At the HSE06 hybrid DFT level, a nearest-neighbor Va_{Hf}–Hᵢ pair in monoclinic hafnium oxide (remark: the host may rearrange around v_Hf–H_i(+1); the host may rearrange around v_Hf(0)) shows a binding energy (positive if they attract) (v_Hf(0) + H_i(+1) → v_Hf–H_i(+1)) of 0.85 eV.